First-principles data

Within r2SCAN+rVV10, FrAl(NH2)4 (P4/n) is found to have an ab-plane hole mass of 12 mₑ and a hole eff. mass (c direction) of 4.0 mₑ.
Within r2SCAN+rVV10, CdAsSe2Cl (C2/m) is found to have a hole effective mass along the b axis of 0.66 mₑ, a hole mass along an axis tilted 9° from [10−1] of 0.81 mₑ and a hole mass along an axis tilted 9° from [101] of 1.2 mₑ.